GGA-PBEsol run on VW4Ge2Si (I4/mcm) finished: magnetic moment per formula unit = 0.00 μB
r2SCAN meta-GGA run on orthorhombic Ni3ScB2 (Imma, No. 74) finished: net magnetic moment = 0.00 μB per formula unit